Calculated properties

B2 RuAl (Pm-3m, cubic), uniaxially strained by -4.5% along [111], zero transverse strain | HSE06 | softest optical mode frequency at q = 0 (negative if unstable): 322.5 1/cm
TiCl4 (P21/c) | r2SCAN+rVV10 shifted to the HSE06 gap | long-wavelength limit of the optical refractive index n∞: 1.85 | optical dielectric constant: 3.42 | real part of the complex refractive index at 589 nm: 1.91 | long-wavelength birefringence: 0.002 | birefringence (λ = 589 nm): 0.002 | Abbe number Vd: 20
monoclinic Au10InSn (C2/m, monoclinic) | HSE06 | density of states within about 0.4 eV of the Fermi energy: 0.243 states/eV per atom
cubic ZrRu2Si (Fm-3m, cubic), uniaxially strained by -2% along [001] | r2SCAN | total energy per atom referenced to zero strain: 7.025 meV/atom | uniaxial stress σ (positive in tension): -7.623 GPa